First-principles data

Calculations on GeLa3S2 in Immm, no. 71 with r2SCAN+rVV10 yield an elastic modulus c11 of 133 GPa, an elastic modulus c12 of 23.4 GPa, an elastic modulus c13 of 71.7 GPa, an elastic modulus c22 of 180 GPa, an elastic modulus c23 of 21.2 GPa and an elastic modulus c33 of 126 GPa.
Calculations on Fe2GaO4 in C2/c with r2SCAN+U yield an elastic modulus c46 of -3.2 GPa.
Calculations on Ba2GaPd6Sn in C2/m, no. 12 with r2SCAN meta-GGA yield an elastic modulus c11 of 106 GPa, an elastic modulus c12 of 59.9 GPa, an elastic modulus c13 of 58.6 GPa, an elastic modulus c22 of 106 GPa, an elastic modulus c23 of 56.9 GPa and an elastic modulus c33 of 115 GPa.
Calculations on La2Ni3Si2 in P2_1/c, no. 14 with r2SCAN meta-GGA yield an elastic modulus c11 of 129 GPa, an elastic modulus c12 of 80.9 GPa, an elastic modulus c13 of 75.6 GPa, an elastic modulus c22 of 136 GPa, an elastic modulus c23 of 70.8 GPa and an elastic modulus c33 of 146 GPa.
With r2SCAN+rVV10, we obtain for C6H5IN2O2 in P-1 an elastic modulus c24 of 0.6 GPa, an elastic modulus c25 of 1.6 GPa, an elastic modulus c26 of 2.4 GPa, an elastic modulus c34 of 4.6 GPa, an elastic modulus c35 of -11.5 GPa and an elastic modulus c36 of -7.1 GPa.
With r2SCAN meta-GGA, we obtain for CaCu4La2Si4 in Immm, no. 71 an elastic modulus c11 of 168 GPa, an elastic modulus c12 of 51.7 GPa, an elastic modulus c13 of 64.6 GPa, an elastic modulus c22 of 135 GPa, an elastic modulus c23 of 64.7 GPa and an elastic modulus c33 of 170 GPa.
With r2SCAN+rVV10, we obtain for Ba2S2SiTe2 in P2_1/m, no. 11 an elastic modulus c46 of -1.5 GPa.
Calculations on Pd2SiSr in Cmcm, no. 63 with r2SCAN meta-GGA (remark: elastically unstable) yield an elastic modulus c11 of 118 GPa, an elastic modulus c12 of 31.1 GPa, an elastic modulus c13 of 64.9 GPa, an elastic modulus c22 of 92.7 GPa, an elastic modulus c23 of 38.9 GPa and an elastic modulus c33 of 130 GPa.